We ran HSE on NaCl-type BaO and found that its cell volume is 169.2 Å³ and its number of atoms in the cell is 8.
When D022 VAl$_{3}$ is calculated with revPBE, the cell volume V is 119.9 Å³, the number of atoms in the cell is 8 and the volume per atom is 14.99 Å³.
We ran r²SCAN on monoclinic BaSrCu$_{2}$S$_{3}$ (C2, no. 5) and found that its cell volume (Z = 4) is 634.5 Å³.
When NaCl-type SrS is calculated with GGA-PBE, the volume of the unit cell (Z = 4) is 223.8 Å³.